Computed values

HfIrSn (F-43m), (110) surface, 8.9 Å film by optB88-vdW => near-Fermi-level density of states (DOS, window half-width ≈ 0.2 eV) 0.970 states/eV per atom